At the PBEsol, harmonic, at constant volume level, K3NaO2 (Ibam) (element: Na) shows an isochoric heat capacity at T = 298 K from harmonic lattice dynamics (DFT-PBEsol) of 139.8 J/(mol K). At the PBEsol, harmonic, at constant volume level, cubic InLaLi2 (Fm-3m) shows an isochoric heat capacity at T = 298 K from harmonic lattice dynamics (DFT-PBEsol) of 90.8 J/(mol K). According to PBEsol, harmonic, at constant volume, orthorhombic HgSrNa2Sb2 (Pmc21) (element: Hg) has an isochoric heat capacity at T = 298 K from harmonic lattice dynamics (DFT-PBEsol) of 146.4 J/(mol K). At the PBEsol, harmonic, at constant volume level, hexagonal Al9Ir2Ba (P6/mmm) (element: Al) shows an isochoric heat capacity at T = 298 K from harmonic lattice dynamics (DFT-PBEsol) of 269 J/(mol K). At the PBEsol, harmonic, at constant volume level, cubic AgPd6Gd (Fm-3m) shows an isochoric heat capacity at T = 298 K from harmonic lattice dynamics (DFT-PBEsol) of 192.8 J/(mol K). According to PBEsol, harmonic, at constant volume, orthorhombic CuK3C4 (Ibam) has an isochoric heat capacity at T = 298 K from harmonic lattice dynamics (DFT-PBEsol) of 166.4 J/(mol K). According to PBEsol, harmonic, at constant volume, rhombohedral calcium imide (CaNH) (R3m) has an isochoric heat capacity at T = 298 K from harmonic lattice dynamics (DFT-PBEsol) of 48.6 J/(mol K). At the PBEsol, harmonic, at constant volume level, Li2Ni2CoO5 (C2/m) shows an isochoric heat capacity at T = 298 K from harmonic lattice dynamics (DFT-PBEsol) of 196 J/(mol K). According to PBEsol, harmonic, at constant volume, tetragonal FeTbN2 (P4/mmm) has an isochoric heat capacity at T = 298 K from harmonic lattice dynamics (DFT-PBEsol) of 78.0 J/(mol K). According to PBEsol, harmonic, at constant volume, orthorhombic SnPdDy (Pnma) has an isochoric heat capacity at T = 298 K from harmonic lattice dynamics (DFT-PBEsol) of 72.6 J/(mol K). At the PBEsol, harmonic, at constant volume level, rhombohedral SrBa2TeO6 (R-3) shows an isochoric heat capacity at T = 298 K from harmonic lattice dynamics (DFT-PBEsol) of 205 J/(mol K). According to PBEsol, harmonic, at constant volume, tetragonal Rh2BaGe2 (I4/mmm) has an isochoric heat capacity at T = 298 K from harmonic lattice dynamics (DFT-PBEsol) of 118.0 J/(mol K). According to PBEsol, harmonic, at constant volume, orthorhombic lithium metavanadate (LiVO3) (Cmce) has an isochoric heat capacity at T = 298 K from harmonic lattice dynamics (DFT-PBEsol) of 90.5 J/(mol K). According to PBEsol, harmonic, at constant volume, SrInPbH (P3m1) (element: Sr) has an isochoric heat capacity at T = 298 K from harmonic lattice dynamics (DFT-PBEsol) of 85.2 J/(mol K). At the PBEsol, harmonic, at constant volume level, ScSb (P63/mmc) (element: Sc) shows an isochoric heat capacity at T = 298 K from harmonic lattice dynamics (DFT-PBEsol) of 47.4 J/(mol K). According to PBEsol, harmonic, at constant volume, tetragonal Na11Te4F3 (I-4m2) has an isochoric heat capacity at T = 298 K from harmonic lattice dynamics (DFT-PBEsol) of 428 J/(mol K). At the PBEsol, harmonic, at constant volume level, orthorhombic GaLuGe (Cmcm) (element: Ge) shows an isochoric heat capacity at T = 298 K from harmonic lattice dynamics (DFT-PBEsol) of 72.3 J/(mol K). According to PBEsol, harmonic, at constant volume, cubic AlY3Br3 (Pm-3m) (element: Y) has an isochoric heat capacity at T = 298 K from harmonic lattice dynamics (DFT-PBEsol) of 166.6 J/(mol K). According to PBEsol, harmonic, at constant volume, tetragonal SnSrAs2 (I4/mcm) has an isochoric heat capacity at T = 298 K from harmonic lattice dynamics (DFT-PBEsol) of 96.4 J/(mol K). At the PBEsol, harmonic, at constant volume level, CsLa2CuSe4 (Cmcm) (element: Cu) shows an isochoric heat capacity at T = 298 K from harmonic lattice dynamics (DFT-PBEsol) of 193.6 J/(mol K). According to PBEsol, harmonic, at constant volume, trigonal NiSi4 (P3m1) has an isochoric heat capacity at T = 298 K from harmonic lattice dynamics (DFT-PBEsol) of 105.5 J/(mol K). According to PBEsol, harmonic, at constant volume, trigonal dilithium hexafluorozirconate (Li2ZrF6) (P-31m) has an isochoric heat capacity at T = 298 K from harmonic lattice dynamics (DFT-PBEsol) of 188.1 J/(mol K). At the PBEsol, harmonic, at constant volume level, hexagonal Co3GdB2 (P6/mmm) shows an isochoric heat capacity at T = 298 K from harmonic lattice dynamics (DFT-PBEsol) of 123.6 J/(mol K). According to PBEsol, harmonic, at constant volume, tetragonal sodium lithium sulfate (NaLiSO4) (I-4) has an isochoric heat capacity at T = 298 K from harmonic lattice dynamics (DFT-PBEsol) of 118.3 J/(mol K).